Crystal & Symmetry & Case & Method & Remark & Result \\
\hline
β-NiB$_{4}$O$_{7}$ & - & - & r2SCAN+U and HSE06 & - & max. polar LO freq. 1340 1/cm \\
Sr2WN3 & P-1 & - & HSE06 + SOC & - & thermopower of the undoped material at 900 K assuming DOS-proportional scattering -972 uV/K \\
rhombohedral NaHgN$_{3}$O$_{6}$ & R3 & - & HSE & - & computed direct gap E$_{g}$,dir 3.191 eV \\
cubic TaCoIrAl & F$\bar{4}$3m & - & r²SCAN & - & cohesive energy with SOC 6.25 eV atom⁻¹ \\
orthorhombic CdZn$_{7}$Se$_{2}$Te$_{6}$ & Pmm2 & -1.6% biaxial strain in the (010) plane & r²SCAN & without LO-TO splitting & ω$_{max}$(Γ) 209 1/cm \\
cubic Zr$_{4}$CoPd$_{4}$Sn$_{4}$ & P$\bar{4}$3m & (100) surface plane & r²SCAN & - & specific surface energy 1.59 J/m^2 \\
rhombohedral HgZnS$_{2}$ & R3m & - & HSE06+D3 & - & ΔH$_{f}$ -0.57 eV atom⁻¹ \\
tetragonal Fe$_{3}$NiIr$_{4}$ & I4/mmm & - & r²SCAN & - & computed VBM–CBM gap 0.00 eV \\
LaIr2SnP & P4/nmm & - & r²SCAN & - & La-5d N(E$_{F}$) per eV per La atom 0.45; La-4f N(E$_{F}$) per eV per La atom 0.055; Ir-5d N(E$_{F}$) per eV per Ir atom 0.26; Sn-5s N(E$_{F}$) per eV per Sn atom 0.026; Sn-5p N(E$_{F}$) per eV per Sn atom 0.24; P-3p N(E$_{F}$) per eV per P atom 0.20 \\
Si$_{0.6}$La$_{0.24}$B$_{0.16}$O$_{1.8}$ glass & - & - & r2SCAN+rVV10 & a learned potential made the glass; this method failed its lab check; its conductivities tend to be low & vibrational thermal conductivity at 100 K in the Allen–Feldman model 0.351 W/mK; vibrational thermal conductivity at 150 K in the Allen–Feldman model 0.464 W/mK; vibrational thermal conductivity at 200 K in the Allen–Feldman model 0.543 W/mK; vibrational thermal conductivity at 250 K in the Allen–Feldman model 0.600 W/mK; vibrational thermal conductivity at 400 K in the Allen–Feldman model 0.703 W/mK; vibrational thermal conductivity at 500 K in the Allen–Feldman model 0.742 W/mK \\
Br2 I4 Tl2 U1 & C2/m & - & r2SCAN+U & - & magnetic moment at the U site 1.98 Bohr magnetons; magnetic moment at the Br site -0.04 Bohr magnetons \\
In2SnO5 & Pnma & - & r²SCAN & - & electron effective mass along c 0.20 m₀; electron effective mass m$_{e}$* along the b direction 0.20 m₀; electron effective mass along a 0.21 m₀ \\
Li8InGa7Te16 & P2 & - & r2SCAN+rVV10 with the gap of HSE06, with independent particles & - & film k at 248 nm 1.59; index of refraction of the film at 248 nm 2.76 \\
tetragonal calcium wolframate & - & Gd$_{Ca}$ & r2SCAN with HSE06 band edges & further charges may be stable & emission FWHM at 300 K for hole capture in charge state 0 0.69 eV \\
monoclinic AuAsO$_{2}$ & P2$_{1}$/m & +0.8% biaxial strain in the (001) plane & r²SCAN & - & total energy per atom referenced to zero strain 0.310 meV per atom; average in-plane normal stress (+ tensile, − compressive) 0.402 GPa \\
rhombohedral Ba$_{7}$Fe(BO$_{3}$)$_{6}$ & R$\bar{3}$ & - & r2SCAN+U & - & elastic constant C$_{15}$ 2.0 GPa \\
monoclinic Pd$_{16}$B$_{3}$ & C2/c & - & RPBE & on (310) & EDL capacitance calculated with the RPBE functional 17.0 μF/cm²; DFT-RPBE potential of zero charge (pzc) -0.06 V \\
hexagonal aluminium antimonide & P6$_{3}$/mmc & -2% biaxial strain in the (0001) plane & DFT-LDA & - & density of states within about 0.2 eV of the Fermi energy 0.406 states/eV per atom; mean Fermi speed 7.707 10⁵ m/s; average in-plane normal stress (+ tensile, − compressive) -1.729 GPa \\
CuAlAsO & P4/nmm & - & r²SCAN & - & unscreened free-electron (Drude) plasma energy 5.23 eV; minimum unscreened ħω_p over polarizations 1.03 eV; ħω of the lowest plasmon 9.61 eV; absorptance averaged over the solar spectrum in the opaque limit 43 %; spectral width of the hyperbolic regime 0.93 eV \\
monoclinic C$_{12}$H$_{14}$Cl$_{2}$N$_{2}$O$_{2}$ & C2/c & - & r2SCAN+rVV10 & - & principal EFG component V$_{zz}$ at the O site -14.0 ×10²¹ V/m²; EFG asymmetry (O) 0.44; O quadrupolar coupling constant C$_{Q}$ (absolute value) 8.66 MHz; highest pure quadrupole resonance frequency of oxygen 2.51 MHz; principal EFG component V$_{zz}$ at the N site -6.61 ×10²¹ V/m²; EFG asymmetry (N) 0.43 \\
Ag2 Ce1 S4 Tl2 & C2/m & - & r2SCAN+rVV10 & - & elastic constant C$_{11}$ 79.8 GPa; elastic constant C$_{12}$ 33.4 GPa; elastic constant C$_{13}$ 33.1 GPa; elastic constant C$_{22}$ 83.9 GPa; elastic constant C$_{23}$ 34.3 GPa; elastic constant C$_{33}$ 58.1 GPa \\
tetragonal La$_{2}$Zn$_{7}$Ga & P$\bar{4}$m2 & - & r²SCAN & - & modulus of elasticity in shear 38 GPa; Young's modulus E 97 GPa \\
Zn2SeTe & Cm & neutral Li interstitial, 36-atom cell, from the pure elements & vdW-DF3-opt1 & doubtful: it includes the strain energy of another functional's geometry & defect formation energy 0.06 eV \\
orthorhombic Y$_{4}$CoNi$_{2}$Ga & Pmm2 & - & HSEsol & - & computed VBM–CBM gap 0.00 eV \\